First-principles data

* Al3Mg (Fmmm): HSE06 hybrid DFT unit cell volume (16 atoms) 283.1 Å³
* Al2B3P5 (R3m): r2SCAN meta-GGA cell volume (hexagonal axes, Z = 3) 449.3 Å³
* GaIr2Hf (I4/mmm): r2SCAN+D3(BJ) unit cell volume 123.1 Å³, number of atoms in the cell 8, volume per atom 15.39 Å³
* Na2RbFrOBr2 (I4mm): DFT (PBEsol) unit cell volume (14 atoms) 413.2 Å³, volume per atom 29.51 Å³